First-principles data

r2SCAN with HSE06 band edges predicts that a Vac_Ge center in AgGaGeS₄ (space group I4̄) has a transition level ε(+2/0) measured from the VBM of 0.67 eV, a transition level ε(+2/0) measured down from the CBM of 2.40 eV, a transition level ε(-3/-4) measured from the VBM of 2.62 eV and a transition level ε(-3/-4) measured down from the CBM of 0.45 eV. DD-RSH-CAM predicts that Cl on O's site in NaNO (space group P21/c) (site 4e at 0.03 0.15 0.86) has a transition level ε(+1/0) measured from the VBM of 2.84 eV, a transition level ε(+1/0) measured down from the CBM of 4.70 eV, a transition level ε(0/-1) measured from the VBM of 4.58 eV and a transition level ε(0/-1) measured down from the CBM of 2.96 eV.